Computed values

C6H8O4Zn in P2/c / r²SCAN+rVV10 / elastic stiffness constant C44: 4.4 GPa / elastic stiffness constant C55: 11.1 GPa / elastic stiffness constant C66: 19.7 GPa / elastic stiffness constant C15: -6.6 GPa / elastic stiffness constant C25: -2.1 GPa / elastic stiffness constant C35: -3.9 GPa
LaSn₂ in Cmmm / r²SCAN / elastic stiffness constant C44: 31.4 GPa / elastic stiffness constant C55: 47.6 GPa / elastic stiffness constant C66: 32.1 GPa
HgSbP in P3m1 / r²SCAN+rVV10 / elastic stiffness constant C11: 88.1 GPa / elastic stiffness constant C12: 19.2 GPa / elastic stiffness constant C13: 27.6 GPa / elastic stiffness constant C33: 40.3 GPa / elastic stiffness constant C44: 15.5 GPa / elastic stiffness constant C14: -16.4 GPa
GaIn₆ in C2/m / r²SCAN (remark: elastically unstable) / elastic stiffness constant C11: 51.9 GPa / elastic stiffness constant C12: 38.2 GPa / elastic stiffness constant C13: 33.2 GPa / elastic stiffness constant C22: 66.1 GPa / elastic stiffness constant C23: 24.3 GPa / elastic stiffness constant C33: 67.3 GPa
Ni₃Sc₂ in Cmce / r²SCAN / elastic stiffness constant C44: 33.8 GPa / elastic stiffness constant C55: 71.1 GPa / elastic stiffness constant C66: 20.5 GPa
Ta12O29 in C2/m / r²SCAN / elastic stiffness constant C44: 49.4 GPa / elastic stiffness constant C55: 51.7 GPa / elastic stiffness constant C66: 43.3 GPa / elastic stiffness constant C15: 0.6 GPa / elastic stiffness constant C25: -1.5 GPa / elastic stiffness constant C35: 6.0 GPa
Al₂CoFeIr₂Zr₂ in P-4m2 / r²SCAN / elastic stiffness constant C11: 337 GPa / elastic stiffness constant C12: 116 GPa / elastic stiffness constant C13: 137 GPa / elastic stiffness constant C33: 315 GPa / elastic stiffness constant C44: 113 GPa / elastic stiffness constant C66: 89.2 GPa
LaRh2Bi2 in P21/m / r²SCAN (remark: elastically unstable) / elastic stiffness constant C11: 131 GPa / elastic stiffness constant C12: 76.1 GPa / elastic stiffness constant C13: 89.8 GPa / elastic stiffness constant C22: 109 GPa / elastic stiffness constant C23: 80.1 GPa / elastic stiffness constant C33: 129 GPa
BaGe₃Se₄ in Pm / r²SCAN+rVV10 / elastic stiffness constant C46: 1.9 GPa
GeMoPt₂Si₂ in Pmc2₁ / r²SCAN / elastic stiffness constant C11: 307 GPa / elastic stiffness constant C12: 148 GPa / elastic stiffness constant C13: 140 GPa / elastic stiffness constant C22: 327 GPa / elastic stiffness constant C23: 106 GPa / elastic stiffness constant C33: 358 GPa
Pd₁₂ScTi₃ in P4/mmm / r²SCAN / elastic stiffness constant C11: 279 GPa / elastic stiffness constant C12: 143 GPa / elastic stiffness constant C13: 143 GPa / elastic stiffness constant C33: 276 GPa / elastic stiffness constant C44: 113 GPa / elastic stiffness constant C66: 115 GPa
InLiMgMo₃O₁₂ in P-1 / r²SCAN / elastic stiffness constant C11: 135 GPa / elastic stiffness constant C12: 41.7 GPa / elastic stiffness constant C13: 33.0 GPa / elastic stiffness constant C22: 109 GPa / elastic stiffness constant C23: 54.9 GPa / elastic stiffness constant C33: 97.9 GPa
AgCa₈Ni₂ in P-1 / r²SCAN / elastic stiffness constant C44: 13.9 GPa / elastic stiffness constant C55: 15.4 GPa / elastic stiffness constant C66: 9.7 GPa / elastic stiffness constant C14: -1.9 GPa / elastic stiffness constant C15: -0.3 GPa / elastic stiffness constant C16: 3.3 GPa
Ba2Ag4BiAs3 in P-4m2 / r²SCAN+rVV10 / elastic stiffness constant C11: 93.3 GPa / elastic stiffness constant C12: 47.3 GPa / elastic stiffness constant C13: 51.4 GPa / elastic stiffness constant C33: 95.3 GPa / elastic stiffness constant C44: 22.9 GPa / elastic stiffness constant C66: 25.1 GPa
C₂₄H₁₆Cd₂N₁₈ in P-1 / r²SCAN+rVV10 / elastic stiffness constant C45: 1.6 GPa / elastic stiffness constant C46: 1.7 GPa / elastic stiffness constant C56: 2.0 GPa
Nb₃NiO₂₄P₆ in P1 / r²SCAN+U / elastic stiffness constant C45: -10.6 GPa / elastic stiffness constant C46: -13.0 GPa / elastic stiffness constant C56: -7.6 GPa